{"compound": "Pb2TaO4", "space_group": "I4/mmm", "method": "TM", "cell volume V [Å³]": 212.8, "number of formula units Z": 2, "volume per atom [Å³]": 15.20}
{"compound": "Fe5Pt4Pd", "space_group": "P2/m", "method": "PET-OMat-S (machine-learned potential)", "cell volume V [Å³]": 129.7, "number of atoms in the cell": 10}
{"compound": "Sr2BiRuO6", "space_group": "C2/m", "method": "r2SCAN", "cell volume V [Å³]": 286.0, "number of atoms in the cell": 20}
{"compound": "HgZnSe2", "space_group": "P3m1", "method": "PET-OMat-S (machine-learned potential)", "cell volume V [Å³]": 108.4, "number of atoms in the cell": 4}
{"compound": "LaBi11W4Te4O42", "space_group": "P1", "method": "r2SCAN+U", "cell volume V (Z = 1) [Å³]": 830.2}
{"compound": "rock-salt ZrN", "space_group": "Fm-3m", "method": "revTPSS", "cell volume V [Å³]": 96.24, "number of atoms in the cell": 8}
{"compound": "TaW2MoSe8", "space_group": "P3m1", "method": "GFN1-xTB (tight binding)", "cell volume V (12 atoms) [Å³]": 227.7}
{"compound": "VO2F", "space_group": "Pmmn", "method": "r2SCAN+rVV10", "cell volume V (Z = 2) [Å³]": 102.8}
{"compound": "SnP2O6", "space_group": "C2/c", "method": "r2SCAN", "cell volume V [Å³]": 1184, "number of atoms in the cell": 72}
{"compound": "KAgO2", "space_group": "Cmcm", "method": "PBEsol", "cell volume V (16 atoms) [Å³]": 299.0, "volume per atom [Å³]": 18.69}
{"compound": "Li2MnOSe", "space_group": "P42/mmc", "method": "r2SCAN", "cell volume V (10 atoms) [Å³]": 130.5}
{"compound": "MgZnGe2As4", "space_group": "Pc", "method": "r2SCAN", "cell volume V (16 atoms) [Å³]": 378.2, "volume per atom [Å³]": 23.64}
{"compound": "Cu3TaTe4", "space_group": "P-43m", "method": "r2SCAN", "cell volume V [Å³]": 211.8, "number of atoms in the cell": 8}
{"compound": "RuIn2", "space_group": "P4/mmm", "method": "r2SCAN", "cell volume V (3 atoms) [Å³]": 63.45}
{"compound": "Hf2Sn", "space_group": "I4/mmm", "method": "LDA", "cell volume V [Å³]": 122.3, "number of atoms in the cell": 6}
{"compound": "Y4Si3Ge3", "space_group": "Cm", "method": "r2SCAN", "cell volume V [Å³]": 420.3, "number of formula units Z": 2}
{"compound": "ScZr2N3", "space_group": "C2/m", "method": "r2SCAN", "cell volume V (Z = 4) [Å³]": 283.7}
{"compound": "RbLaV2O7", "space_group": "Amm2", "method": "r2SCAN", "cell volume V (22 atoms) [Å³]": 295.0}
{"compound": "Sn2Ge2SeTe3", "space_group": "P-1", "method": "r2SCAN", "cell volume V [Å³]": 227.9, "number of formula units Z": 1}
{"compound": "CaTcSiO5", "space_group": "C2/c", "method": "r2SCAN", "cell volume V (32 atoms) [Å³]": 379.5}
{"compound": "Si3S7", "space_group": "P21/c", "method": "r2SCAN+rVV10", "cell volume V [Å³]": 951.6, "number of atoms in the cell": 40}
{"compound": "Sr2HfTiO6", "space_group": "I4/m", "method": "PBEsol", "cell volume V [Å³]": 252.1, "number of formula units Z": 2, "volume per atom [Å³]": 12.61}
{"compound": "BaMg3O4", "space_group": "Cmmm", "method": "LDA", "cell volume V [Å³]": 192.3, "number of formula units Z": 2}
{"compound": "BaCa6Bi2SiO6", "space_group": "Cmcm", "method": "r2SCAN", "cell volume V (64 atoms) [Å³]": 1327, "volume per atom [Å³]": 20.73}
{"compound": "Ag2AlGaSe4", "space_group": "I-4", "method": "PBE", "cell volume V [Å³]": 408.1, "number of formula units Z": 2}
{"compound": "Cs2RbBi2Ta3O12", "space_group": "Cm", "method": "r2SCAN+rVV10", "cell volume V (Z = 2) [Å³]": 791.2}
{"compound": "Au2Pd2SnSb", "space_group": "R3m", "method": "PBEsol", "cell volume V (hexagonal axes) [Å³]": 368.5, "number of atoms in the cell": 18}
{"compound": "rhombohedral Sb", "method": "r2SCAN+rVV10", "cell volume V (hexagonal axes, 6 atoms) [Å³]": 183.9}
{"compound": "cubic perovskite SrSnO3", "method": "PBEsol", "cell volume V (5 atoms) [Å³]": 67.12}
{"compound": "Cu2SiSe3", "space_group": "Cc", "method": "r2SCAN", "cell volume V (24 atoms) [Å³]": 496.1}
{"compound": "Mo3Co3Al2", "space_group": "R32", "method": "PET-OMat-S (machine-learned potential)", "cell volume V (hexagonal axes) [Å³]": 324.4, "number of atoms in the cell": 24}
{"compound": "Na2H6PtO6", "space_group": "P-3", "method": "HSE06+D3", "cell volume V (15 atoms) [Å³]": 131.4}